Simulation summary

## AgMgEu in Pnma, No. 62
GGA-PBE results
density: 5.95 g/cm³
energy above competing phases: -44 meV/atom
cohesive energy: 2.28 eV/atom
states at Fermi level: 0.84 per eV per atom

## NiNb$_{2}$C$_{2}$ in I4/mmm, No. 139
r²SCAN results
density: 7.77 g/cm³
energy above competing phases: -31 meV/atom
cohesive energy: 7.09 eV/atom
states at Fermi level: 0.30 per eV per atom

## intermetallic YMnCo4 in Cmmm, orthorhombic
r²SCAN results
density: 7.25 g/cm³
cohesive energy: 4.49 eV/atom
states at Fermi level: 0.77 per eV per atom

## NH4MnAs3S6 in R3
r²SCAN results
density: 2.96 g/cm³
energy above competing phases: -18 meV/atom
cohesive energy: 3.29 eV/atom

## magnesium silicofluoride in P312, No. 149
r²SCAN results
density: 3.37 g/cm³
energy above competing phases: 32 meV/atom
cohesive energy: 5.04 eV/atom

## HgCd$_{3}$Se$_{4}$ in P$\bar{4}$3m, No. 215
GGA-PBEsol results
density: 6.240 g/cm³
mean distance to the nearest neighbour: 2.640 Å
lattice constant a: 6.102 Å
mean distance from Hg to its 4 nearest neighbours: 2.658 Å
mean distance from Cd to its 4 nearest neighbours: 2.637 Å

## Ag2PbS2 in P-3m1
r²SCAN results
density: 7.26 g/cm³
energy above competing phases: 26 meV/atom
cohesive energy: 3.21 eV/atom

## TiSi2-type Al$_{2}$Ru
r²SCAN results
density: 6.24 g/cm³
cohesive energy: 5.26 eV/atom
experimental value: density 6.206 g/cm³ (X-ray)

## Al$_{4}$CoSc$_{2}$Ge$_{2}$ in I4/mmm, No. 139
r²SCAN results
density: 4.42 g/cm³
energy above competing phases: -45 meV/atom
cohesive energy: 4.50 eV/atom
states at Fermi level: 0.22 per eV per atom

## Ta2NbB6 in P6/mmm
GGA-PBE results
density: 10.37 g/cm³
energy above competing phases: -2 meV/atom
cohesive energy: 7.43 eV/atom
states at Fermi level: 0.33 per eV per atom

## aluminum trifluoride in P4$_{1}$32, No. 213
r²SCAN results
density: 2.84 g/cm³
energy above competing phases: 144 meV/atom
cohesive energy: 5.28 eV/atom
experimental value: AlF3 (R-3c): density 3.18 g/cm³, cohesive energy 5.35 eV per atom (heats of formation)

## chromium(IV) oxide in C2/m, No. 12
r²SCAN results
density: 4.79 g/cm³
energy above competing phases: 32 meV/atom
cohesive energy: 5.21 eV/atom
states at Fermi level: 0.19 per eV per atom
experimental value: CrO2 (P42/mnm): cohesive energy 5.16 eV per atom; CrO2 (rutile, P42/mnm): density 4.89 g/cm³ (X-ray density)

## magnesium tellurite molybdate in P2$_{1}$2$_{1}$2, No. 18
r2SCAN+rVV10 results
density: 4.91 g/cm³
cohesive energy: 5.10 eV/atom

## PtCaSiH in P4/nmm, No. 129
r²SCAN results
density: 6.81 g/cm³
energy above competing phases: 116 meV/atom
cohesive energy: 4.46 eV/atom
states at Fermi level: 0.31 per eV per atom

## FeNiNa$_{2}$O$_{4}$ in P2/m, No. 10
r2SCAN+U results
density: 4.53 g/cm³
energy above competing phases: 22 meV/atom
states at Fermi level: 0.28 per eV per atom

## manganese diselenide in Pnnm, No. 58
r²SCAN results
density: 5.28 g/cm³
energy above competing phases: 74 meV/atom
cohesive energy: 3.36 eV/atom
states at Fermi level: 0.07 per eV per atom